Calculated properties

In the lab, AlP (F-43m) shows a linear thermal expansion coefficient of 4.5 10⁻⁶/K (300 K), a heat capacity of 42.2 J/(mol K) (zincblende) and a standard entropy of 11.3 cal/(mol K) (298 K). With PBE, we obtain for zinc-blende AlP (space group F-43m) an isotropically averaged linear thermal expansion coefficient (TEC) at 300 K of 3.588 ppm/K, a Grüneisen coefficient at a temperature of 300 K of 0.541, a CP(T = 300 K) of 41.54 J/(mol K) and a S(298.15 K) of 42.28 J/(mol K).